| formula | symmetry | functional | remark | result |
|---|---|---|---|---|
| NH₄In₄I₅ | P4̄, #81 | r2SCAN+rVV10 | - | volume of the conventional unit cell (Z = 1) 369.9 Å³ |
| TaVNb₂W₂C₆ | Amm2, #38 | HSE06 | - | volume of the conventional unit cell (24 atoms) 249.9 Å³; volume per atom 10.41 Å³ |
| IrCoSi₂ | P2₁, #4 | PET-OMat-S (machine-learned potential) | - | volume of the conventional unit cell 98.52 Å³; number of formula units Z 2 |
| TaPt8 | I4/mmm | optB88-vdW | - | volume of the conventional unit cell (Z = 2) 285.2 Å³; volume per atom 15.85 Å³ |
| hcp Ti | - | vdW-DF-cx | - | volume of the conventional unit cell (2 atoms) 33.74 Å³ |
| In3GaP3Bi | Pmm2 | PET-OMAD-S (machine-learned potential) | - | volume of the conventional unit cell (Z = 1) 210.7 Å³ |
| NaLaSn₂O₆ | I4̄2m, #121 | r2SCAN | doubtful | volume of the conventional unit cell 257.8 Å³; number of formula units Z 2 |
| Se | R3̄, #148 | rev-vdW-DF2 | doubtful | volume of the conventional unit cell (hexagonal axes) 482.1 Å³; number of atoms in the cell 18 |